crystal & space group & method & remark & result \\
\hline
LaYO3 & P3m1, No. 156 & SCAN & - & unit cell volume 74.55 Å³; number of atoms in the cell 5 \\
LaCuAl3 & I4mm, No. 107 & optB88-vdW & - & unit cell volume 197.8 Å³; number of formula units Z 2 \\
CsRh4Pd4Zn2As4 & P4/mmm, No. 123 & r2SCAN+rVV10 & - & unit cell volume (Z = 1) 268.6 Å³ \\
WAl4 & I4/m, No. 87 & DFT (PBE) & - & unit cell volume 154.7 Å³; number of formula units Z 2 \\
InOF & Fddd, No. 70 & r2SCAN meta-GGA & - & unit cell volume (48 atoms) 605.8 Å³ \\
Ba3PbZr2O9 & P-3m1 & r2SCAN meta-GGA & - & unit cell volume 227.0 Å³; number of formula units Z 1; volume per atom 15.13 Å³ \\
GaHF2 & P4/nmm, No. 129 & HSE06+D3 & - & unit cell volume 116.5 Å³; number of atoms in the cell 8; volume per atom 14.56 Å³ \\
AuCuBrI & P3m1 & PET-MAD-S 1.6+D3(BJ) (machine-learned potential) & - & unit cell volume 311.2 Å³; number of atoms in the cell 12 \\
PuSe2 & P4/nmm, No. 129 & DFT (PBEsol) & - & unit cell volume 131.6 Å³; number of atoms in the cell 6 \\
IrV7O16 & Imm2 & r2SCAN meta-GGA & - & unit cell volume (Z = 2) 482.4 Å³; volume per atom 10.05 Å³ \\
NaLiO & Pnma & SevenNet-0 (machine-learned potential) & - & unit cell volume (Z = 4) 122.0 Å³ \\
RbAlI4O12 & C2, No. 5 & r2SCAN meta-GGA & - & unit cell volume 580.3 Å³; number of atoms in the cell 36; volume per atom 16.12 Å³ \\
LaBr2Cl & P21/m & r2SCAN+rVV10 & - & unit cell volume 233.8 Å³; number of formula units Z 2; volume per atom 29.22 Å³ \\
Ta4Nb3W & P4/mmm, No. 123 & vdW-DF3-opt2 & - & unit cell volume 139.9 Å³; number of atoms in the cell 8; volume per atom 17.49 Å³ \\
RuCuBi2O6 & R3 & r2SCAN meta-GGA & not the ground state; doubtful: this method may have relaxed the cell to another structure than the given one & unit cell volume (hexagonal axes) 379.4 Å³; number of atoms in the cell 30 \\
OsGe & P213, No. 198 & PET-MAD-S 1.6 (machine-learned potential) & - & unit cell volume (Z = 4) 118.5 Å³ \\
wurtz-stannite AgCd2GaSe4 & Pmn21 & r2SCAN+rVV10 & - & unit cell volume (16 atoms) 423.0 Å³ \\
Y3ScC2Te2 & P3m1, No. 156 & PET-OMat-S (machine-learned potential) & - & unit cell volume (8 atoms) 170.8 Å³ \\
Sr2ZrTiO6 & Pmm2, No. 25 & RPBE & - & unit cell volume (10 atoms) 140.4 Å³ \\
La5PdSe4 & I4/mmm, No. 139 & r2SCAN+rVV10 & - & unit cell volume (20 atoms) 561.4 Å³ \\
CuAlS2 & P63/mmc, No. 194 & DFT (PBEsol) & - & unit cell volume 146.0 Å³; number of formula units Z 2 \\
YNiAuSi2 & I-4m2 & r2SCAN meta-GGA & - & unit cell volume (Z = 2) 165.1 Å³ \\
Ta4Nb5 & P-3m1, No. 164 & r2SCAN meta-GGA & - & unit cell volume (Z = 1) 162.1 Å³ \\
RbTiO2 & R-3m & r2SCAN meta-GGA & - & unit cell volume (hexagonal axes) 165.0 Å³; number of atoms in the cell 12 \\